Computed values

Hg2CuNi (P4/mmm) by DFT-PBE -> unit-cell volume (Z = 1) 64.79 Å³
GeSiO4 (I-4) by DFT-r2SCAN -> unit cell volume 184.0 Å³, number of atoms in the cell 12
RhCrZnO4 (P4122) by r²SCAN+U -> unit cell volume (Z = 4) 298.5 Å³
ZrHfMgO5 (Amm2) by MACE-MPA-0 (machine-learned potential) -> conventional cell volume (Z = 4) 442.2 Å³
GaInTe5 (I-4) by DFT (LDA) -> unit cell volume (14 atoms) 425.5 Å³
Sc2InAlO6 (R3) by DFT-PBEsol -> volume of the conventional unit cell (hexagonal axes, 30 atoms) 330.8 Å³
SnTiF6 (P1) by DFT-r2SCAN -> cell volume V (Z = 3) 352.3 Å³
Li4Mg5Ta2O12 (C2) by DFT-r2SCAN -> unit cell volume (Z = 2) 447.6 Å³
beta-InSe by r²SCAN+D3(BJ) -> conventional cell volume (8 atoms) 237.5 Å³
Hg5MgSe4Te2 (P31m) by DFT-r2SCAN -> volume of the unit cell 371.2 Å³, number of formula units Z 1, volume per atom 30.94 Å³
Tl2Rh3S2 (R-3m) by r²SCAN+rVV10 -> volume of the conventional unit cell (hexagonal axes) 388.3 Å³, number of atoms in the cell 21
Ca2Ru4B2SnSi3 (I4mm) by DFT-r2SCAN -> unit cell volume 378.6 Å³, number of formula units Z 2, volume per atom 15.77 Å³
SiO2 (P6222) by AM05 -> volume of the unit cell 124.6 Å³, number of formula units Z 3, volume per atom 13.85 Å³
HgCuO2 (I41/a) by r²SCAN+U -> conventional cell volume (32 atoms) 411.2 Å³
Rh2SmGe2 (I4/mmm) by DFT-r2SCAN -> unit-cell volume (10 atoms) 177.5 Å³, volume per atom 17.75 Å³
Mg3SbN (Pm-3m) by DFT-HSE06 -> unit cell volume 81.75 Å³, number of atoms in the cell 5, volume per atom 16.35 Å³
BiZnCoLa2 (P4/mmm) by r²SCAN+rVV10 -> cell volume 127.2 Å³, number of formula units Z 1, volume per atom 25.45 Å³
Nb10Si6C (P-31m) by DFT-r2SCAN -> volume of the unit cell 259.9 Å³, number of atoms in the cell 17, volume per atom 15.29 Å³
rocksalt LuS by PET-OMat-S (machine-learned potential) -> cell volume V (Z = 4) 155.5 Å³
chalcopyrite GaAgS2 (I-42d) by DFT-PBEsol -> conventional cell volume 334.8 Å³, number of formula units Z 4
Nb2MoAl (Fm-3m) by DFT-PBEsol -> volume of the conventional unit cell 262.6 Å³, number of atoms in the cell 16
Sr2Ca2SbBiO (I4mm) by SevenNet-l3i5+D3(BJ) (machine-learned potential) -> unit-cell volume 387.2 Å³, number of formula units Z 2
VTaP2 (Imm2) by DFT-PBEsol -> unit cell volume 114.5 Å³, number of atoms in the cell 8, volume per atom 14.31 Å³
MoWS4 (Cm) by PBE+D3(BJ) -> unit-cell volume (12 atoms) 207.3 Å³
CdS (P-6m2) by r²SCAN+D3(BJ) -> volume of the conventional unit cell (2 atoms) 41.25 Å³
Cs2TlCd2F7 (I4/mmm) by DFT-r2SCAN -> volume of the unit cell 464.9 Å³, number of formula units Z 2
Pd5LuGe2 (Immm) by DFT-PBEsol -> volume of the unit cell (Z = 2) 262.9 Å³
Cd4PbSeTe4 (I4/mmm) by HISS -> cell volume V 560.0 Å³, number of atoms in the cell 20
FeGe (P63/mmc) by DFT-r2SCAN -> cell volume V 522.4 Å³, number of formula units Z 18
Zn4S3Se (P3m1) by AM05 -> unit-cell volume 164.3 Å³, number of formula units Z 1
HfZn2O4 (Fd-3m) by DFT-PBEsol -> conventional cell volume (56 atoms) 646.8 Å³
YCe4N5 (I4/mmm) by DFT-r2SCAN -> cell volume (Z = 2) 321.0 Å³, volume per atom 16.05 Å³